Calculated properties

formula & symmetry & theory & remark & result \\
\hline
Ga$_{4}$InAgTe$_{8}$ & C2 & r2SCAN + SOC & The undoped crystal's own electrons and holes change the coefficient by 10 μV/K or more up to 10¹⁸ per cm³ at 600 K and up to 10¹⁹ at 900 K, and the second set's often at heavier doping and lower temperature too. Those values, of which some even have their sign reversed, hang on the gap, and on giving electrons and holes the same relaxation time. r2SCAN usually makes a gap too narrow. HSE06 gives these bands a gap of 0.75 eV & Seebeck coefficient α (undoped, direction of maximum σ, T = 300 K) -360 uV/K; Seebeck coefficient α (undoped, direction of maximum σ, T = 600 K) -250 uV/K; Seebeck coefficient α (undoped, direction of maximum σ, T = 900 K) -195 uV/K; undoped Seebeck coefficient along the second-best conducting direction at room temperature -393 uV/K; undoped Seebeck coefficient along the second-best conducting direction at 600 K -260 uV/K; undoped Seebeck coefficient along the second-best conducting direction at 900 K -213 uV/K \\
Cu$_{3}$PSe$_{2}$S$_{2}$ & Pmn2$_{1}$ & r2SCAN + SOC & The undoped crystal's own electrons and holes change the coefficient by 10 μV/K or more up to 10¹⁹ per cm³ at 900 K, and the second set's often at heavier doping and lower temperature too. Those values hang on the gap, and on giving electrons and holes the same relaxation time. r2SCAN usually makes a gap too narrow. HSE06 gives these bands a gap of 1.56 eV & S$_{a}$ (undoped, 600 K) -87 uV/K; S$_{a}$ (undoped, 900 K) -67 uV/K; intrinsic Seebeck coefficient along the b axis at 600 K -394 uV/K; intrinsic Seebeck coefficient along the b axis at 900 K -106 uV/K; intrinsic Seebeck coefficient along the c axis at 600 K -311 uV/K; intrinsic Seebeck coefficient along the c axis at 900 K -146 uV/K \\